r2SCAN+rVV10 with HSE06 band edges predicts that the Fm-3m Na2Se (111)/Pnma SrZrO3 (010) interface, coincidence cell 2 has a valence band offset Ev(Na2Se) − Ev(SrZrO3) of 1.68 eV and a conduction band offset Ec(Na2Se) − Ec(SrZrO3) of -0.673 eV.
r2SCAN+rVV10 with HSE06 band edges gives the Fd-3m Ge (100)/Fm-3m MgO (100) interface a valence band offset Ev(Ge) − Ev(MgO) of 3.68 eV and a conduction band offset Ec(Ge) − Ec(MgO) of -2.34 eV. As measured, the interface of Ge with MgO has a valence band offset of 3.68 eV (Ge's edge is the higher, MgO film on n-type Ge(001), XPS core-level) and a conduction band offset of 3.48 eV (MgO's edge is the higher, from measured valence offset and band gaps 7.83 and 0.67 eV, XPS core-level).
r2SCAN+rVV10 with HSE06 band edges predicts that Pnma Ca2SiO4(100) on R-3m KTbS2(10-14) (remark: 4f levels left out) has a valence band offset Ev(Ca2SiO4) − Ev(KTbS2) of -1.88 eV and a conduction band offset Ec(Ca2SiO4) − Ec(KTbS2) of 0.91 eV.
r2SCAN+rVV10 with HSE06 band edges gives P3221 SiO2(01-11) on P-4m2 AlInAs2(100) [zincblende (110)] a valence band offset Ev(SiO2) − Ev(AlInAs2) of -3.55 eV and a conduction band offset Ec(SiO2) − Ec(AlInAs2) of 2.91 eV.
r2SCAN+rVV10 with HSE06 band edges predicts that the P4_2/mnm ZnF2 (100)/P4_2/mnm MgSb2O6 (100) interface has a valence band offset Ev(ZnF2) − Ev(MgSb2O6) of -1.30 eV and a conduction band offset Ec(ZnF2) − Ec(MgSb2O6) of 1.58 eV.
r2SCAN+rVV10 with HSE06 band edges gives the F-43m ZnSe (110)/F-43m YNiBi (110) interface a valence band offset Ev(ZnSe) − Ev(YNiBi) of -1.32 eV and a conduction band offset Ec(ZnSe) − Ec(YNiBi) of 0.81 eV.
r2SCAN+rVV10 with HSE06 band edges gives P63/mmc BaAgP(10-10) on I-42d AgInTe2(001) a valence band offset Ev(BaAgP) − Ev(AgInTe2) of 0.506 eV and a conduction band offset Ec(BaAgP) − Ec(AgInTe2) of 0.444 eV.
r2SCAN+rVV10 with HSE06 band edges gives the Pnma MoO3 (100)/Fd-3m ZnGa2O4 (100) interface a valence band offset Ev(MoO3) − Ev(ZnGa2O4) of -0.16 eV and a conduction band offset Ec(MoO3) − Ec(ZnGa2O4) of -1.38 eV.
r2SCAN+rVV10 with HSE06 band edges predicts that the I-42m Cu2HgSiTe4 (110)/I4mm Pb2ZrTiO6 (100) [perovskite (110)] interface has a valence band offset Ev(Cu2HgSiTe4) − Ev(Pb2ZrTiO6) of 2.45 eV.
r2SCAN+rVV10 with HSE06 band edges gives F-43m AlAs(110) on P-3m1 BaMg2As2(0001) a valence band offset Ev(AlAs) − Ev(BaMg2As2) of 0.06 eV and a conduction band offset Ec(AlAs) − Ec(BaMg2As2) of 0.47 eV.
r2SCAN+rVV10 with HSE06 band edges predicts that the R-3m NiCl2 (0001)/P6_3/mmc WSe2 (0001) interface has a valence band offset Ev(NiCl2) − Ev(WSe2) of -2.92 eV and a conduction band offset Ec(NiCl2) − Ec(WSe2) of -0.101 eV.
r2SCAN+rVV10 with HSE06 band edges predicts that the P4/nmm SnO (001)/R-3m NiBr2 (0001) interface has a valence band offset Ev(SnO) − Ev(NiBr2) of 1.89 eV and a conduction band offset Ec(SnO) − Ec(NiBr2) of -1.15 eV.
r2SCAN+rVV10 with HSE06 band edges predicts that I41/amd ScPO4(110) on R-3c Ga2O3(01-12) has a valence band offset Ev(ScPO4) − Ev(Ga2O3) of -0.527 eV and a conduction band offset Ec(ScPO4) − Ec(Ga2O3) of 1.55 eV.
r2SCAN+rVV10 with HSE06 band edges gives I-42d MgGeP2(110) on I-42d CuGaSe2(110) (remark: not checked against measurements) a valence band offset Ev(MgGeP2) − Ev(CuGaSe2) of -0.36 eV and a conduction band offset Ec(MgGeP2) − Ec(CuGaSe2) of 0.36 eV.
r2SCAN+rVV10 with HSE06 band edges gives F-43m BN(110) on Ia-3 In2O3(110) a valence band offset Ev(BN) − Ev(In2O3) of 1.41 eV and a conduction band offset Ec(BN) − Ec(In2O3) of 4.60 eV.
r2SCAN+rVV10 with HSE06 band edges predicts that the P-3m1 La2O3 (0001)/Fm-3m Be2C (111) interface has a valence band offset Ev(La2O3) − Ev(Be2C) of -3.48 eV and a conduction band offset Ec(La2O3) − Ec(Be2C) of -0.113 eV.
r2SCAN+rVV10 with HSE06 band edges predicts that Aea2 Si2CN4(100) on Fd-3m ZnAl2S4(100) has a valence band offset Ev(Si2CN4) − Ev(ZnAl2S4) of -0.205 eV and a conduction band offset Ec(Si2CN4) − Ec(ZnAl2S4) of 2.15 eV.
r2SCAN+rVV10 with HSE06 band edges gives Pnnm CaCl2(110) on C2/c Ta2O5(100) a valence band offset Ev(CaCl2) − Ev(Ta2O5) of 1.32 eV and a conduction band offset Ec(CaCl2) − Ec(Ta2O5) of 3.68 eV.
r2SCAN+rVV10 with HSE06 band edges predicts that the Fddd InOF (011)/Cmce P (010) interface has a valence band offset Ev(InOF) − Ev(P) of -3.19 eV and a conduction band offset Ec(InOF) − Ec(P) of -0.443 eV.
r2SCAN+rVV10 with HSE06 band edges predicts that the P4_2/nmc ZrO2 (001)/F-43m GaAs (100) interface has a valence band offset Ev(ZrO2) − Ev(GaAs) of -4.53 eV and a conduction band offset Ec(ZrO2) − Ec(GaAs) of -0.14 eV.
r2SCAN+rVV10 with dielectric-dependent hybrid r2SCAN band edges predicts that F-43m SiGe(110) on P-4m2 InGaP2(112) [zincblende (110)], fit 2 (remark: not checked against measurements) has a valence band offset Ev(SiGe) − Ev(InGaP2) of 0.65 eV and a conduction band offset Ec(SiGe) − Ec(InGaP2) of -0.23 eV.
r2SCAN+rVV10 with HSE06 band edges gives the I-42d CdSnP2 (101)/P3_121 Te (10-10) interface a valence band offset Ev(CdSnP2) − Ev(Te) of -0.83 eV and a conduction band offset Ec(CdSnP2) − Ec(Te) of -0.04 eV.
r2SCAN+rVV10 with HSE06 band edges gives the R-3c NaNO3 (10-14)/C2/c Al2Ge2O7 (100) interface a valence band offset Ev(NaNO3) − Ev(Al2Ge2O7) of 1.30 eV and a conduction band offset Ec(NaNO3) − Ec(Al2Ge2O7) of 0.770 eV.
HSE06 predicts that the P-4m2 CdZnTe2 (112) [zincblende (110)]/F-43m ZnTe (110) interface (remark: not checked against measurements) has a valence band offset Ev(CdZnTe2) − Ev(ZnTe) of 0.03 eV and a conduction band offset Ec(CdZnTe2) − Ec(ZnTe) of -0.47 eV.